compound	symmetry	method	result
rock-salt VC	Fm-3m	PBE	unit cell volume 71.71 Å³; number of formula units Z 4; volume per atom 8.964 Å³
Al6C3N2	R-3m	HSE06	unit cell volume (hexagonal axes) 368.6 Å³; number of atoms in the cell 33
K2NaAlP2	Ibam	r2SCAN	unit cell volume 604.1 Å³; number of formula units Z 4
GdNi4B	P6/mmm	r2SCAN	unit cell volume 147.1 Å³; number of atoms in the cell 12; volume per atom 12.26 Å³
TiMo2SnS8	P2/m	r2SCAN+D3(BJ)	unit cell volume (12 atoms) 238.9 Å³; volume per atom 19.91 Å³
MnNi2GaSn	Pnma	PBE	unit cell volume (20 atoms) 298.2 Å³; volume per atom 14.91 Å³
B2 LuAu	-	PBE+D3(BJ)	unit cell volume 42.57 Å³; number of formula units Z 1
AuN2Te	P-1	PET-OMat-S+D3(BJ) (machine-learned potential)	unit cell volume 213.0 Å³; number of formula units Z 2
RbLi2BiCl6	R-3	PET-OMat-S (machine-learned potential)	unit cell volume (hexagonal axes, 30 atoms) 930.0 Å³; volume per atom 31.00 Å³
Ba2PuS6	P4_2/nmc	r2SCAN+rVV10	unit cell volume (18 atoms) 461.7 Å³
SnPb2Si3Ge6	Cm	PET-OMAD-S (machine-learned potential)	unit cell volume 611.2 Å³; number of atoms in the cell 24; volume per atom 25.47 Å³
SiSbH	P-3m1	r2SCAN+D4	unit cell volume 138.3 Å³; number of formula units Z 2; volume per atom 23.05 Å³